First-principles data

With r²SCAN, we obtain for ordered Hf<sub>2.5</sub>Ti<sub>0.5</sub>Zn<sub>2</sub> (space group P4/mmm) a d<sub>NN</sub>(Hf–Zn) of 2.84 Å and a d<sub>NN</sub>(Hf–Ti) of 2.94 Å.
With r²SCAN, we obtain for MnPF (space group P-1) a bulk/shear modulus ratio of 2.60, a v<sub>l</sub> of 4.96 km s⁻¹, a shear wave velocity of 2.50 km s⁻¹, a mean acoustic wave velocity of 2.81 km s⁻¹, a θ<sub>D</sub> of 332 K and a minimum lattice thermal conductivity κ<sub>min</sub> of 0.88 W m-1 K-1.
With r²SCAN, we obtain for Co5Ir (space group C2/m) a magnetic moment per atom of 1.8 μ_B/atom.
With HSE06 + SOC, we obtain for CB electrons in ordered BaTe<sub>0.2</sub>S<sub>0.8</sub> (space group C2/m) a S (300 K, doping 1e+18 cm⁻³) of -498 μV K⁻¹, a S (300 K, doping 1e+19 cm⁻³) of -303 μV K⁻¹, a S (300 K, doping 1e+20 cm⁻³) of -127 μV K⁻¹ and a S (300 K, doping 1e+21 cm⁻³) of -31 μV K⁻¹.
Calculations on KSc<sub>2</sub>F<sub>7</sub> (space group Cmmm) with r²SCAN yield a volume per atom of 14 A^3/atom.
Calculations on C<sub>10</sub>H<sub>6</sub>CuN<sub>4</sub>O<sub>4</sub> (space group P2<sub>1</sub>/c) with r2SCAN+rVV10 yield a calculated bandgap energy of 1.7 eV.
Calculations on a Hf<sub>Y</sub> center in Y<sub>2</sub>(CN<sub>2</sub>)<sub>3</sub> (space group R-3c) with HSE06 yield a trap level E<sub>t</sub> − E<sub>v</sub> (+1/-1) of 4.23 eV, a trap depth E<sub>c</sub> − E<sub>t</sub> (+1/-1) of 0.99 eV, a trap level E<sub>t</sub> − E<sub>v</sub> (-1/-3) of 5.11 eV and a trap depth E<sub>c</sub> − E<sub>t</sub> (-1/-3) of 0.11 eV.
With r2SCAN+rVV10, we obtain for the (011) surface of BaAu2SnS4 (space group C2221) (ending in AuS2 over 2 S) a displacement of surface sulfur atoms away from the middle of the slab of 0.00 Å and a displacement of surface gold atoms away from the middle of the slab of -0.03 Å.